Simulation summary

Q: What does r²SCAN+rVV10 give for C6H18HgMnN4Sb2Se5 (space group P-1)?
A: The effective mass of holes at an angle of 3° to [1−10] is 2.6 m0, the effective hole mass along a direction tilted 13° from the c axis is 6.5 m0 and the effective mass of holes at an angle of 31° to [11−1] is 16 m0.

Q: What does r²SCAN+rVV10 give for ordered Mg0.2Cd0.8S (space group R3m, #160)?
A: The mean Bader charge on magnesium atoms is 1.68 e, the mean Bader charge on cadmium atoms is 0.93 e and the mean Bader charge on sulfur atoms is -1.08 e.

Task: estimate the r²SCAN result for ordered Mg0.25Zn0.75CO3 (space group R-3, #148).
Answer: electron polaron coupling constant α 3.26, electron polaron binding energy E_p 200 meV, electron polaron effective mass 1.8 m0 and average LO phonon energy 61 meV

Q: What does r²SCAN give for La3Ni2Zn9 (space group Immm, #71)?
A: The plasma frequency is 3.35 eV, the rms Fermi velocity ⟨v_F²⟩^(1/2) is 3.82 ×10⁵ m/s, the bulk resistivity × electron mean free path is 18.3 ×10⁻¹⁶ Ω m², the minimum unscreened plasma frequency is 2.78 eV, the max. plasma freq. is 3.99 eV and the ρλ along the most favorable axis is 13.9 ×10⁻¹⁶ Ω m².

Task: estimate the r²SCAN with HSE06 band edges result for Be on B's site in dolomite-type BaTi(BO3)2 (space group R-3) (remark: further charges may be stable; The perfect crystal gains by a distortion that a defect or a carrier set off in another calculation, so it is probably unstable at 0 K, and these numbers are for the undistorted form).
Answer: ZPL position for electron capture by a center of charge 0 3.20 eV, reorganisation energy λ for electron capture by a centre of charge 0 1.26 eV, mean energy of the phonons coupled to electron capture by a center of charge 0 78 meV, lower-bound estimate of the Huang–Rhys parameter S for electron trapping in charge state 0 16.2, classical ΔE_b for nonradiative electron capture at charge 0 0.75 eV and PL peak position for radiative electron capture by the 0 charge state 1.94 eV

Task: estimate the r²SCAN+rVV10 shifted to the HSE06 gap result for AuAlTe2 (space group Cc, #9).
Answer: calculated offset of the absorption onset above the band gap 0.74 eV, absorption threshold for vertical transitions at α = 10 μm⁻¹ 2.78 eV, optical absorption coefficient for vertical transitions at a wavelength of 589 nm 0.22 per μm and ideal solar cell efficiency for a 0.5 μm thick absorber with direct absorption only 11.7 %

Task: estimate the r²SCAN+rVV10 result for CdSc2Se4 (space group Fd-3m).
Answer: mean Cd Bader volume 21.8 Å³, mean Sc Bader volume 10.8 Å³ and mean Se Bader volume 33.4 Å³

Task: estimate the r²SCAN and r²SCAN+rVV10 result for P-Cu2MoS4.
Answer: ordinary refractive index 2.687 and refractive index for light polarized along the c axis 2.170